compound, space group, functional, total magnetic moment [μB/formula unit]
NaBF4, I41/a, r2SCAN, 0.00